DFT results

crystal; space group; case; method; remark; result
orthorhombic-I ZrO2; Pbca; Ta on Zr's site; r2SCAN with HSE06 band edges; -; "unpaired-electron count n_unp at a net charge of +1 0.00; unpaired-electron count n_unp at a net charge of 0 1; unpaired-electron count n_unp at a net charge of -1 2"
ZrCuSiAs-type LaZnAsO; -; C(As); r2SCAN with HSE06 band edges; further charges may be stable; "unpaired-electron count n_unp at a net charge of 0 1; unpaired-electron count n_unp at a net charge of -1 0.00"
monoclinic HfMo2O8; No. 15; Fe(Hf); r2SCAN with HSE06 band edges; -; "unpaired-electron count n_unp at a net charge of +2 4; unpaired-electron count n_unp at a net charge of +1 3; unpaired-electron count n_unp at a net charge of 0 4; unpaired-electron count n_unp at a net charge of -1 5; unpaired-electron count n_unp at a net charge of -2 4"
SrAlF5; No. 14; S(F), Wyckoff 4e, x = 0.22, y = 0.61, z = 0.85; r2SCAN with HSE06 band edges; further charges may be stable; "unpaired-electron count n_unp at a net charge of +3 0.00; unpaired-electron count n_unp at a net charge of +2 1; unpaired-electron count n_unp at a net charge of +1 0.00; unpaired-electron count n_unp at a net charge of 0 1; unpaired-electron count n_unp at a net charge of -1 0.00"
ordered Mg0.25Cd0.75Te; No. 121; Te(Cd), Wyckoff 4d, x = 0, y = 0.5, z = 0.25; r2SCAN+rVV10 with HSE06 band edges; -; "unpaired-electron count n_unp at a net charge of +2 0.00; unpaired-electron count n_unp at a net charge of +1 1; unpaired-electron count n_unp at a net charge of 0 0.00; unpaired-electron count n_unp at a net charge of -1 1; unpaired-electron count n_unp at a net charge of -2 0.00"
Cu2Al2SeS3; No. 5; Si(Al); r2SCAN with HSE06 band edges; -; "unpaired-electron count n_unp at a net charge of +1 0.00; unpaired-electron count n_unp at a net charge of 0 1; unpaired-electron count n_unp at a net charge of -1 0.00"
YVO4; Cmcm; interstitial O; r2SCAN with HSE06 band edges; -; "unpaired-electron count n_unp at a net charge of +2 0.00; unpaired-electron count n_unp at a net charge of +1 1; unpaired-electron count n_unp at a net charge of 0 0.00; unpaired-electron count n_unp at a net charge of -1 1; unpaired-electron count n_unp at a net charge of -2 0.00"
LiAl(NH2)4; No. 14; Al(Li); r2SCAN+rVV10 with HSE06 band edges; further charges may be stable; "unpaired-electron count n_unp at a net charge of +2 0.00; unpaired-electron count n_unp at a net charge of +1 1; unpaired-electron count n_unp at a net charge of 0 0.00"